DFT results

Compound; Symmetry; System; Theory; Surface G0W0 ionization potential [eV]; G0W0 electron affinity of the most stable surface [eV]
Tl2SnAs2Se6; P-3; (0001) surface; band alignment in G0W0 (on r2SCAN's bands); 5.55; 4.42